Calculated properties

Pd3PtCu4 (Im-3m, No. 229) by r2SCAN -> conventional cell volume 212.1 Å³, number of formula units Z 2, volume per atom 13.26 Å³
Li2MgRuH6 (P-31m, No. 162) by r2SCAN -> conventional cell volume 104.0 Å³, number of formula units Z 1
Pt2Cu (P-3m1) by SevenNet-l3i5 (machine-learned potential) -> cell volume V (3 atoms) 43.08 Å³, volume per atom 14.36 Å³
NiGa2 (P-3m1, No. 164) by PBEsol -> volume of the unit cell 41.52 Å³, number of formula units Z 1, volume per atom 13.84 Å³
CoNiTe2 (P-3m1) by SevenNet-0 (machine-learned potential) -> unit cell volume 72.34 Å³, number of atoms in the cell 4
ZrCoGe2 (P4/nmm, No. 129) by r2SCAN+rVV10 -> cell volume V (8 atoms) 127.8 Å³
CdBiAsO5 (P-1, No. 2) by r2SCAN -> cell volume V (16 atoms) 233.4 Å³
KCP (Cc) by HISS+SOC -> cell volume V (Z = 4) 372.8 Å³